{"compound": "ZnRh3La2Si4", "space_group": "P-4m2", "method": "DFT-r2SCAN", "per-atom electron population of the occupied Zn(3d) states": 9.9, "DOS-weighted average of E − EF over occupied Zn 3d states [eV]": -7.54, "per-atom electron population of the occupied Si(3p) states": 2.9, "DOS-weighted average of E − EF over occupied Si 3p states [eV]": -3.23}
{"compound": "ZnZr4O2", "space_group": "Cmcm", "method": "DFT-r2SCAN", "per-atom electron population of the occupied Zr(4d) states": 3.0, "DOS-weighted average of E − EF over occupied Zr 4d states [eV]": -2.47, "per-atom electron population of the occupied Zn(3d) states": 9.9, "DOS-weighted average of E − EF over occupied Zn 3d states [eV]": -7.59, "per-atom electron population of the occupied O(2p) states": 4.8, "DOS-weighted average of E − EF over occupied O 2p states [eV]": -7.25}
{"compound": "HfGaKCl6", "space_group": "P-31c", "method": "r2SCAN+rVV10", "per-atom electron population of the occupied K(3p) states": 6.0, "band center ε_3p − E_VBM of occupied K states [eV]": -12.10, "per-atom electron population of the occupied Ga(4s) states": 2.0, "band center ε_4s − E_VBM of occupied Ga states [eV]": -2.52, "per-atom electron population of the occupied Ga(4p) states": 0.7, "per-atom electron population of the occupied Hf(5d) states": 2.4}
{"compound": "Ga3Nb2Zr4C3", "space_group": "C2/c", "method": "DFT-r2SCAN", "per-atom electron population of the occupied Zr(4d) states": 2.9, "DOS-weighted average of E − EF over occupied Zr 4d states [eV]": -2.64, "per-atom electron population of the occupied Nb(4d) states": 4.0, "DOS-weighted average of E − EF over occupied Nb 4d states [eV]": -2.86, "per-atom electron population of the occupied Ga(4s) states": 1.2, "DOS-weighted average of E − EF over occupied Ga 4s states [eV]": -6.08}
{"compound": "NbCe6O12", "space_group": "R-3", "method": "r2SCAN+U", "per-atom electron population of the occupied Ce(5d) states": 1.2, "DOS-weighted average of E − EF over occupied Ce 5d states [eV]": -4.73, "per-atom electron population of the occupied Ce(4f) states": 1.0, "per-atom electron population of the occupied Nb(4d) states": 2.5, "DOS-weighted average of E − EF over occupied Nb 4d states [eV]": -5.87}
{"compound": "HfPtLi4O6", "space_group": "C2", "method": "DFT-r2SCAN", "per-atom electron population of the occupied Pt(5d) states": 7.7, "band center ε_5d − E_VBM of occupied Pt states [eV]": -3.68, "per-atom electron population of the occupied Hf(5d) states": 1.8, "band center ε_5d − E_VBM of occupied Hf states [eV]": -4.03, "per-atom electron population of the occupied O(2p) states": 5.1, "band center ε_2p − E_VBM of occupied O states [eV]": -2.95}
{"compound": "La6GeSe3S2", "space_group": "C2/m", "method": "r2SCAN+rVV10", "per-atom electron population of the occupied La(5d) states": 2.0, "per-atom electron population of the occupied La(4f) states": 0.2, "DOS-weighted average of E − EF over occupied La 4f states [eV]": -2.27, "per-atom electron population of the occupied Ge(4s) states": 1.3, "DOS-weighted average of E − EF over occupied Ge 4s states [eV]": -7.76, "per-atom electron population of the occupied Ge(4p) states": 3.0}
{"compound": "FrICl6", "space_group": "R-3m", "method": "r2SCAN+rVV10", "per-atom electron population of the occupied I(5p) states": 3.3, "per-atom electron population of the occupied Cl(3p) states": 5.4, "band center ε_3p − E_VBM of occupied Cl states [eV]": -1.50}
{"compound": "In2MgGeO6", "space_group": "R3", "method": "DFT-r2SCAN", "per-atom electron population of the occupied In(5s) states": 0.6, "band center ε_5s − E_VBM of occupied In states [eV]": -4.60, "per-atom electron population of the occupied In(5p) states": 0.7, "band center ε_5p − E_VBM of occupied In states [eV]": -2.91, "per-atom electron population of the occupied Ge(4s) states": 0.6, "band center ε_4s − E_VBM of occupied Ge states [eV]": -7.03}
{"compound": "C16H20N2O2", "space_group": "P1", "method": "r2SCAN+rVV10", "per-atom electron population of the occupied C(2p) states": 2.8, "band center ε_2p − E_VBM of occupied C states [eV]": -4.68, "per-atom electron population of the occupied H(1s) states": 0.7, "band center ε_1s − E_VBM of occupied H states [eV]": -4.96, "per-atom electron population of the occupied O(2p) states": 4.7, "band center ε_2p − E_VBM of occupied O states [eV]": -2.53}
{"compound": "TlAuZrSe3", "space_group": "P21/m", "method": "r2SCAN+rVV10", "per-atom electron population of the occupied Se(4p) states": 4.5, "band center ε_4p − E_VBM of occupied Se states [eV]": -2.90}
{"compound": "CrSc2TeO8", "space_group": "Cmmm", "method": "DFT-r2SCAN", "per-atom electron population of the occupied Sc(3d) states": 1.1, "band center ε_3d − E_VBM of occupied Sc states [eV]": -3.44, "per-atom electron population of the occupied Cr(3d) states": 3.9, "band center ε_3d − E_VBM of occupied Cr states [eV]": -2.97, "per-atom electron population of the occupied Te(5s) states": 0.7, "band center ε_5s − E_VBM of occupied Te states [eV]": -10.14}
{"compound": "Zn2AgKCl6", "space_group": "C2/c", "method": "r2SCAN+rVV10", "per-atom electron population of the occupied K(3p) states": 6.0, "band center ε_3p − E_VBM of occupied K states [eV]": -12.07, "per-atom electron population of the occupied Ag(4d) states": 9.9, "band center ε_4d − E_VBM of occupied Ag states [eV]": -1.65, "per-atom electron population of the occupied Zn(3d) states": 10, "band center ε_3d − E_VBM of occupied Zn states [eV]": -5.96}
{"compound": "C10H6Cl3NO2S", "space_group": "P-1", "method": "r2SCAN+rVV10", "per-atom electron population of the occupied C(2p) states": 2.5, "band center ε_2p − E_VBM of occupied C states [eV]": -5.74, "per-atom electron population of the occupied H(1s) states": 0.7, "band center ε_1s − E_VBM of occupied H states [eV]": -5.63, "per-atom electron population of the occupied O(2p) states": 4.4, "band center ε_2p − E_VBM of occupied O states [eV]": -4.53}
{"compound": "GaMg", "space_group": "I41/a", "method": "DFT-r2SCAN", "per-atom electron population of the occupied Ga(4s) states": 1.3, "DOS-weighted average of E − EF over occupied Ga 4s states [eV]": -6.49, "per-atom electron population of the occupied Ga(4p) states": 2.9, "DOS-weighted average of E − EF over occupied Ga 4p states [eV]": -3.12}
{"compound": "RhLaBa3O6", "space_group": "R-3c", "method": "DFT-r2SCAN", "per-atom electron population of the occupied Rh(4d) states": 7.3, "band center ε_4d − E_VBM of occupied Rh states [eV]": -2.25, "per-atom electron population of the occupied O(2p) states": 5.1, "band center ε_2p − E_VBM of occupied O states [eV]": -2.64}